At the DFT (PBEsol) level, Bi2Rb (#227) shows a unit cell volume (Z = 8) of 866.8 Å³.

According to DFT (LDA), TiZr2HfO8 (#25) has a unit cell volume of 124.5 Å³ and a number of atoms in the cell of 12.

At the DFT (r2SCAN) level, Ni2Ru3La (#191) shows a unit cell volume of 95.81 Å³ and a number of formula units Z of 1.

At the DFT (r2SCAN) level, RbK2CO3F (#5) shows a unit cell volume of 541.4 Å³ and a number of atoms in the cell of 32.

At the r2SCAN+rVV10 level, Na3SiTe3 (P21/c) shows a unit cell volume (Z = 4) of 850.6 Å³.

At the DFT (r2SCAN) level, Ce3As2N2 (#166) shows a unit cell volume (hexagonal axes, 21 atoms) of 439.3 Å³.

According to hybrid DFT (HSE06), Ga4InSb5 (#8) has a unit cell volume of 602.3 Å³ and a number of formula units Z of 2.

According to PET-OMat-S+D3(BJ) (machine-learned potential), C6H6N4O2 (P-1) has a unit cell volume of 332.1 Å³ and a number of atoms in the cell of 36.

According to SevenNet-0 (machine-learned potential), PbMoF6 (R-3) has a unit cell volume (hexagonal axes) of 463.3 Å³ and a number of formula units Z of 3.

According to DFT (r2SCAN), Al2PbSb2O7 (#155) has a unit cell volume (hexagonal axes) of 586.8 Å³ and a number of atoms in the cell of 36.

At the DFT (PBEsol) level, In2GaAsBi2 (Cm) shows a unit cell volume (12 atoms) of 307.5 Å³ and a volume per atom of 25.62 Å³.

According to DFT (r2SCAN), MoBaSbO6 (#163) has a unit cell volume of 281.8 Å³, a number of formula units Z of 2 and a volume per atom of 15.66 Å³.

At the SevenNet-0 (machine-learned potential) level, HfVSn2O8 (Immm) shows a unit cell volume (24 atoms) of 290.5 Å³.

At the SevenNet-l3i5 (machine-learned potential) level, TiZrSr2O6 (#87) shows a unit cell volume of 266.1 Å³, a number of atoms in the cell of 20 and a volume per atom of 13.31 Å³.

According to DFT (PBEsol), NiSO (#129) has a unit cell volume of 74.98 Å³ and a number of atoms in the cell of 6.

At the DFT (r2SCAN) level, Bi3Mg4Na4Sb (#26) shows a unit cell volume (48 atoms) of 1320 Å³.

According to r2SCAN+rVV10, AgSbS2 (#62) has a unit cell volume of 400.6 Å³, a number of atoms in the cell of 16 and a volume per atom of 25.04 Å³.

According to DFT (PBE), Pb2InAuLi4 (#166) has a unit cell volume (hexagonal axes) of 468.1 Å³ and a number of formula units Z of 3.

According to DFT (PBEsol), Y3Co (Pnma) has a unit cell volume (Z = 4) of 395.2 Å³.

According to DFT (r2SCAN), V6ScGe6 (#191) has a unit cell volume (Z = 1) of 194.7 Å³.

According to DFT (PBEsol), CsLiCdSe2 (P2/c) (remark: doubtful: it relaxed to a cell whose proportions differ from the given one's by over 8%) has a unit cell volume (10 atoms) of 277.2 Å³ and a volume per atom of 27.72 Å³.

At the TPSS level, AlSb (P63/mmc) shows a unit cell volume (4 atoms) of 93.82 Å³.

According to DFT (r2SCAN), AgLa2C (#166) has a unit cell volume (hexagonal axes) of 298.3 Å³ and a number of formula units Z of 3.

According to DFT (PBEsol), TaCu (Pmmn) has a unit cell volume (Z = 2) of 59.10 Å³.